r2SCAN+rVV10 predicts that tetragonal Ni2TaSi2 (I4/mmm, tetragonal) has a net magnetic moment of 0.00 μB per formula unit.

HSE06 predicts that monoclinic BeSi2CN2 (Cm, monoclinic) has a total spin moment per formula unit of 0.00 μB.